DFT results

With r2SCAN meta-GGA, we obtain for an excess electron self-trapped as a small polaron in rock-salt YN (remark: no self-trapped carrier was found) a polaron binding energy of 0.00 eV. With HSE06 hybrid DFT, we obtain for Ba3Zr2O7 (space group I4/mmm) a calculated smallest direct band-gap energy E_g,dir of 4.85 eV and a calculated energy gap including spin-orbit interaction of 4.68 eV. Calculations on tetragonal Pt₄W (space group No. 87) with r2SCAN meta-GGA (remark: metallic, and in good metals electrons carry most of the heat) yield a Pugh ratio (K/G) of 2.60, a longitudinal elastic wave velocity (v_l) of 4.62 km s⁻¹, a shear sound velocity of 2.33 km s⁻¹, an average speed of sound of 2.61 km s⁻¹, a T_Debye of 314 K and a minimum phonon thermal conductivity of 0.84 W/mK. With r2SCAN meta-GGA, we obtain for Ni2CoSb (space group P4/mmm) a d_NN(Co–Sb) of 2.60 Å and a shortest Ni–Ni bond length of 2.60 Å.